Compound  Theory  Remark  Result
Pt(111)/scheelite-structured HfGeO₄(001)  r2SCAN+rVV10  this method failed a lab check: a work of adhesion's change between two substrates  work of interfacial separation per unit area 1.14 J/m²; W_adh (upper limit 2 × metal surface energy) 1.14 J/m²; Young contact angle θY 117 degrees
Cmcm La3TaO7(110) on Fm-3m Li2Te(111)  r2SCAN+rVV10  -  interface separation energy 1.13 J/m²; shortest film–substrate distance 1.85 Å; interface dipole barrier -1.28 eV
TiGe₂(010) on a Li₃As(0001) substrate  r2SCAN+rVV10  this method failed a lab check: work of separation  interface separation energy 0.70 J/m²
CuGaSe₂(110) on a SiGe(110) substrate  r2SCAN+rVV10  -  interface separation work (W_sep) 1.83 J/m²; shortest cross-interface distance d_min 2.31 Å